Computed values

γ-Nb4N3 (I4/mmm) by HSE06 → volume of the unit cell 163.2 Å³, number of atoms in the cell 14, volume per atom 11.66 Å³
orthorhombic GdOsB₄ (Pbam) by r2SCAN → cell volume (Z = 4) 248.2 Å³
Mn3In2F8 (C2/m) by r2SCAN+U+rVV10 → conventional cell volume (26 atoms) 463.8 Å³
BaPdGe3 (I4mm) by r2SCAN → unit cell volume (Z = 2) 218.0 Å³
Cu2NbAl (P4/mmm) by r2SCAN → unit cell volume 55.24 Å³, number of atoms in the cell 4
V3CuN (Pm-3m) by HSE06 → conventional cell volume (Z = 1) 57.25 Å³
tetragonal Mo₆InSi (P4/mmm) by MS0 → unit cell volume (8 atoms) 124.6 Å³
hexagonal La2O3 (P-3m1) by PET-OMat-S (machine-learned potential) → volume of the unit cell 82.94 Å³, number of formula units Z 1
monoclinic Pb₂LaNbO₆ (C2/m) by HSE06 → unit cell volume (20 atoms) 310.8 Å³, volume per atom 15.54 Å³
orthorhombic Pd₆Cu₅Ge (Cmmm) by PET-OMAD-S (machine-learned potential) → volume of the conventional unit cell 315.8 Å³, number of atoms in the cell 24
hexagonal Ba₄Rh₂AuZn (P6̄m2) by r2SCAN+rVV10 → unit cell volume 296.0 Å³, number of formula units Z 1
PtNi3Al4 (Cmmm) by MACE-MPA-0 (machine-learned potential) → unit cell volume (16 atoms) 202.9 Å³
tetragonal Y₃PdAg₂ (P4/mmm) by PBEsol → unit cell volume 133.4 Å³, number of atoms in the cell 6
orthorhombic Na₂Mn₃F₁₂ (Cmm2) by r2SCAN+U → volume of the unit cell 442.7 Å³, number of formula units Z 2
trigonal HfZrN (P3m1) by r2SCAN → cell volume V (Z = 1) 47.86 Å³
tetragonal LaOF (P4/nmm) by BLYP → cell volume 101.6 Å³, number of atoms in the cell 6